Ag2AlGa6 [No. 187] by r²SCAN -> cell volume V (Z = 1) 156.6 Å³
GaMgPt6 [No. 123] by PBEsol -> cell volume V (Z = 1) 118.6 Å³, volume per atom 14.83 Å³
RaSc2Os [R-3m] by r²SCAN -> cell volume V (hexagonal axes, Z = 3) 367.4 Å³
AlAs2Ga [No. 166] by LDA -> cell volume V (hexagonal axes) 217.4 Å³, number of formula units Z 3
AgAuC6CuNa3 [No. 8] by PBEsol -> cell volume V 423.4 Å³, number of formula units Z 2
AsMnRu [No. 189] by MACE-MPA-0 (machine-learned potential) -> cell volume V (9 atoms) 134.6 Å³
lithium orthothiophosphate [No. 36] by r²SCAN+rVV10 -> cell volume V (Z = 4) 626.6 Å³
ordered Sb2Se1.5Te1.5 [No. 166] by rev-vdW-DF2 -> cell volume V (hexagonal axes, 30 atoms) 892.8 Å³
potassium hexachlorotantalate(IV) [No. 225] by PBE -> cell volume V 971.2 Å³, number of formula units Z 4
Al3As7GaIn3 [No. 160] by MACE-MPA-0 (machine-learned potential) -> cell volume V (hexagonal axes, 42 atoms) 1090 Å³
LaRu2Si2N [I4/mmm] by r²SCAN+SOC -> cell volume V (Z = 2) 192.3 Å³
BaNiS3 [No. 194] by PET-OMat-S (machine-learned potential) -> cell volume V (10 atoms) 219.5 Å³
B10Mn3 [No. 10] by r²SCAN -> cell volume V 382.2 Å³, number of formula units Z 4
F8Lu2Sr [No. 12] by r²SCAN -> cell volume V (22 atoms) 281.0 Å³
SbSnSr [No. 146] by PET-OMAD-S (machine-learned potential) -> cell volume V (hexagonal axes) 1242 Å³, number of formula units Z 12
Ga3Al4SbAs4P2 [Imm2] by r²SCAN -> cell volume V (Z = 2) 641.5 Å³
BeN2SY2 [No. 166] by r²SCAN -> cell volume V (hexagonal axes) 305.6 Å³, number of formula units Z 3
delta-uranyl oxide by HSE06 -> cell volume V (4 atoms) 69.36 Å³
VW3 [No. 225] by HSE06 -> cell volume V (16 atoms) 241.5 Å³
Al4CuTi [No. 139] by EAM (force field) -> cell volume V (Z = 2) 240.1 Å³
thortveitite-type cobalt(II) pyrophosphate by HSE06 -> cell volume V 239.6 Å³, number of atoms in the cell 22, volume per atom 10.89 Å³
Fe2AsBr [R3m] by PBEsol (remark: not the ground state) -> cell volume V (hexagonal axes, 12 atoms) 198.5 Å³
YbCuBi [P63mc] by r²SCAN -> cell volume V (Z = 2) 138.7 Å³
Ba3Cd2Sn3 [No. 63] by r²SCAN -> cell volume V (32 atoms) 1087 Å³, volume per atom 33.96 Å³
V3NiS6 [R-3] by PET-OMat-S (machine-learned potential) -> cell volume V (hexagonal axes) 464.7 Å³, number of formula units Z 3
CoB [Cmcm] by r²SCAN -> cell volume V 60.99 Å³, number of formula units Z 4
La3Ni2N6 [I4/mmm] by HSE06 (remark: not the ground state; doubtful) -> cell volume V (Z = 2) 307.6 Å³
GeSc2Te4 [No. 12] by r²SCANh -> cell volume V (14 atoms) 419.4 Å³
AlRuSc2 [No. 225] by PET-OMAD-S (machine-learned potential) -> cell volume V (16 atoms) 275.1 Å³
Ge3Ir8Os4Si5Ti8 [No. 160] by r²SCAN -> cell volume V (hexagonal axes) 1267 Å³, number of formula units Z 3, volume per atom 15.08 Å³
L12 ScGa3 [Pm-3m] by PET-OMAD-S (machine-learned potential) -> cell volume V 66.19 Å³, number of formula units Z 1
BaCu2S2 [Pnma] by r²SCAN -> cell volume V 385.2 Å³, number of formula units Z 4, volume per atom 19.26 Å³